Computed values

We ran AM05 on WAu intermetallic (Pm3̄m) and found that its volume of the unit cell (2 atoms) is 32.42 Å³.
We ran r2SCAN meta-GGA on magnesium copper fluoride (MgCu₂F₆) (P3̄1m) and found that its volume of the conventional unit cell is 98.18 Å³ and its number of atoms in the cell is 9.
We ran r2SCAN meta-GGA on BiSbO₄ (Cmmm) and found that its cell volume V (Z = 2) is 171.2 Å³ and its volume per atom is 14.27 Å³.
When Sr₃Ge₂O₇ (I4/mmm) is calculated with r2SCAN meta-GGA, the conventional cell volume is 291.4 Å³ and the number of formula units Z is 2.
We ran DFT (PBEsol) on Ga2S2Te (I41md) and found that its unit cell volume is 504.2 Å³, its number of atoms in the cell is 20 and its volume per atom is 25.21 Å³.
When 8H-ZnS (P6₃mc) is calculated with DFT (PBEsol), the conventional cell volume is 307.7 Å³ and the number of atoms in the cell is 16.
When NbRu3 (P63/mmc) is calculated with HISS, the unit-cell volume is 113.0 Å³, the number of formula units Z is 2 and the volume per atom is 14.13 Å³.
When rock-salt VH (Fm-3m) is calculated with r2SCAN meta-GGA, the conventional cell volume is 60.53 Å³ and the number of formula units Z is 4.
When BaSc₄Al₅ intermetallic (P4/mmm) is calculated with r2SCAN meta-GGA, the unit-cell volume (Z = 1) is 217.1 Å³ and the volume per atom is 21.71 Å³.
When Sn4GeSi7 (Pm) is calculated with DFT (PBEsol), the unit cell volume (12 atoms) is 294.4 Å³.
We ran DFT (PBEsol) on CsMg2Sn2As3 (Pmmm) and found that its cell volume V is 230.8 Å³, its number of atoms in the cell is 8 and its volume per atom is 28.85 Å³.
We ran revPBE0 on Ga₄BAs₅ (I4̄m2) and found that its volume of the unit cell is 422.7 Å³ and its number of atoms in the cell is 20.
We ran DFT (PBEsol) on lead cadmium tin sulfide (PbCdSnS₃) (P3m1) and found that its conventional cell volume (Z = 1) is 137.9 Å³ and its volume per atom is 22.98 Å³.
When VMnRhIr (Pmmm) is calculated with r2SCAN meta-GGA, the unit cell volume (4 atoms) is 54.28 Å³.
We ran Stillinger-Weber (force field) on HgZn₄S₂Te₃ (R3m) and found that its unit cell volume (hexagonal axes) is 770.6 Å³ and its number of atoms in the cell is 30.
We ran r2SCAN meta-GGA on scandium rhodium boride (Sc₂Rh₅B₂) (Pbam) and found that its cell volume is 250.7 Å³, its number of atoms in the cell is 18 and its volume per atom is 13.93 Å³.
When Sc₄GeTe₂ (I4̄2d) is calculated with r2SCAN meta-GGA, the volume of the conventional unit cell (Z = 4) is 622.4 Å³.
We ran vdW-DF-cx on wulfenite (PbMoO₄) and found that its unit-cell volume (24 atoms) is 355.9 Å³.
When Mg4CoV3P16O48 (P-1) is calculated with r²SCAN+U, the cell volume (Z = 1) is 865.4 Å³.
When Pt2CuAl (Fm-3m) is calculated with PET-OMAD-S (machine-learned potential), the cell volume is 217.4 Å³, the number of atoms in the cell is 16 and the volume per atom is 13.59 Å³.
When NaTcO3 (Pm-3m) is calculated with DFT (PBEsol), the volume of the conventional unit cell is 55.55 Å³ and the number of formula units Z is 1.
When zirconium arsenide (Zr₇As₄) (C2/m) is calculated with r2SCAN meta-GGA, the conventional cell volume is 880.0 Å³ and the number of atoms in the cell is 44.
We ran PET-OMat-S (machine-learned potential) on LuPd₂Ag intermetallic (P4/mmm) and found that its unit cell volume (Z = 1) is 70.24 Å³.
We ran DFT (PBEsol) on B2 ScCu (Pm-3m) and found that its conventional cell volume (2 atoms) is 33.03 Å³.
We ran DFT (PBE) on CdHgSSe (R3m) and found that its volume of the conventional unit cell (hexagonal axes) is 342.6 Å³ and its number of atoms in the cell is 12.
When Y3Te4 (Pm-3m) is calculated with r²SCAN+rVV10, the unit-cell volume (Z = 1) is 227.2 Å³.
We ran r2SCAN meta-GGA on CuAl3O6 (R3) and found that its volume of the unit cell (hexagonal axes, 30 atoms) is 262.2 Å³.
We ran r2SCAN meta-GGA on RbZr₄O₂N₃ (R3m) and found that its volume of the unit cell (hexagonal axes) is 398.4 Å³ and its number of formula units Z is 3.
When aluminum niobium carbide (AlNbC₂) (P6̄m2) is calculated with PBEsol+SOC, the unit cell volume (Z = 1) is 42.74 Å³.
We ran r2SCAN meta-GGA on NaGaH₃BP₂O₁₀ (C2/c) and found that its unit cell volume (Z = 4) is 684.7 Å³.
We ran DFT (PBE) on scandium aluminum nitride (ScAl₃N₄) (Pm) and found that its conventional cell volume is 92.43 Å³, its number of formula units Z is 1 and its volume per atom is 11.55 Å³.
We ran rVV10 on In₄Te₂SeS (R3m) and found that its cell volume V (hexagonal axes) is 787.4 Å³ and its number of atoms in the cell is 24.